Task: estimate the GGA-PBE result for hexagonal SrBeSiO4 [No. 173].
Answer: unit cell volume (Z = 2) 173.3 Å³

Q: What does HSE12s give for cubic LiCo2Si [No. 225]?
A: The unit cell volume is 154.2 Å³ and the number of atoms in the cell is 16.

Task: estimate the GGA-PBEsol result for monoclinic Ba2SnIn [No. 8] (remark: doubtful: it relaxed to a cell whose proportions differ from the given one's by over 8%).
Answer: unit cell volume 355.2 Å³, number of formula units Z 2 and volume per atom 44.40 Å³

Q: What does HSE give for monoclinic InSnAu4Sb2Bi4 [No. 6]?
A: The unit cell volume is 326.7 Å³ and the number of atoms in the cell is 12.

Task: estimate the r²SCAN result for rhombohedral KNaTi2O4 [No. 166].
Answer: unit cell volume (hexagonal axes) 277.9 Å³ and number of atoms in the cell 24

Q: What does MACE-MPA-0 (machine-learned potential) give for trigonal Ir7Ni2 [No. 162]?
A: The unit cell volume (Z = 1) is 124.6 Å³.

Task: estimate the HSE result for monoclinic Ag2CdGeS3Se [No. 8].
Answer: unit cell volume (16 atoms) 384.7 Å³

Q: What does SevenNet-l3i5 (machine-learned potential) give for NiTi2O5 [Cmcm]?
A: The unit cell volume is 370.9 Å³, the number of atoms in the cell is 32 and the volume per atom is 11.59 Å³.

Q: What does r²SCAN give for tetragonal Nb3Zn2 [No. 139]?
A: The unit cell volume (10 atoms) is 167.6 Å³.

Task: estimate the HSE result for cubic CsPdBr3 [No. 221].
Answer: unit cell volume (Z = 1) 146.6 Å³ and volume per atom 29.33 Å³

Task: estimate the r²SCAN+D3(BJ) result for orthorhombic Zn2Hf2BiSb [No. 74].
Answer: unit cell volume 509.2 Å³ and number of atoms in the cell 24

Task: estimate the r²SCANh result for macedonite (PTO).
Answer: unit cell volume (Z = 1) 65.17 Å³

Q: What does GGA-PBEsol give for rhombohedral CdMgAsI [No. 160]?
A: The unit cell volume (hexagonal axes, Z = 3) is 386.9 Å³.

Task: estimate the r²SCAN result for MnReIr8 [P4/m].
Answer: unit cell volume 141.8 Å³, number of formula units Z 1 and volume per atom 14.18 Å³

Task: estimate the r²SCAN+rVV10 result for monoclinic SbI (antimony monoiodide) [No. 12].
Answer: unit cell volume 612.2 Å³, number of formula units Z 8 and volume per atom 38.26 Å³

Task: estimate the PET-OMat-S (machine-learned potential) result for rhombohedral ZnPbH6 [No. 166].
Answer: unit cell volume (hexagonal axes) 226.9 Å³ and number of atoms in the cell 24

Task: estimate the vdW-DF result for hexagonal MoSTe [No. 186].
Answer: unit cell volume (6 atoms) 143.4 Å³

Q: What does PET-OMat-S (machine-learned potential) give for tetragonal RbNaAl2Si2 [No. 99]?
A: The unit cell volume is 155.4 Å³ and the number of formula units Z is 1.

Q: What does GGA-PBE give for orthorhombic ScNbO4 (scandium niobate) [No. 65]?
A: The unit cell volume is 145.5 Å³ and the number of formula units Z is 2.

Q: What does r²SCAN give for trigonal PbAs2O6 [No. 162]?
A: The unit cell volume (Z = 1) is 114.5 Å³ and the volume per atom is 12.72 Å³.

Task: estimate the r²SCAN+rVV10 result for orthorhombic FeRuP3 [No. 20].
Answer: unit cell volume 286.6 Å³ and number of atoms in the cell 20

Task: estimate the r²SCAN result for double perovskite Sr2ScNbO6 [No. 14].
Answer: unit cell volume (20 atoms) 262.0 Å³

Task: estimate the DFT-LDA result for α-molybdenum disilicide [No. 139].
Answer: unit cell volume 78.36 Å³, number of atoms in the cell 6 and volume per atom 13.06 Å³

Task: estimate the GGA-PBE result for rhombohedral HfSiC2 [No. 160].
Answer: unit cell volume (hexagonal axes) 159.3 Å³, number of atoms in the cell 12 and volume per atom 13.28 Å³

Task: estimate the r²SCAN result for rhombohedral In6GaSb7 [No. 146].
Answer: unit cell volume (hexagonal axes) 1437 Å³ and number of atoms in the cell 42

Q: What does r²SCAN+rVV10 give for Ca3PtSn3 [C2/m]?
A: The unit cell volume is 740.9 Å³ and the number of formula units Z is 4.

Task: estimate the r²SCAN+U result for monoclinic Na2AlCrO4 [No. 10].
Answer: unit cell volume 78.32 Å³, number of formula units Z 1 and volume per atom 9.790 Å³

Q: What does rVV10 give for Si3H10Cl2N2O4 [P-1]?
A: The unit cell volume (Z = 2) is 506.4 Å³.

Q: What does SevenNet-l3i5 (machine-learned potential) give for VPd3 [P63/mmc]?
A: The unit cell volume is 118.5 Å³ and the number of formula units Z is 2.

Q: What does rev-vdW-DF2 give for monoclinic NaH3Se2O6 (sodium trihydrogen selenite) [No. 14]?
A: The unit cell volume (Z = 2) is 282.7 Å³.

Task: estimate the PET-OMAD-S (machine-learned potential) result for Mg4Hg3O7 [I4/mmm].
Answer: unit cell volume 333.0 Å³ and number of atoms in the cell 28

Task: estimate the r²SCAN+rVV10 result for tetragonal CdGaAlSe4 [No. 82].
Answer: unit cell volume (Z = 2) 356.9 Å³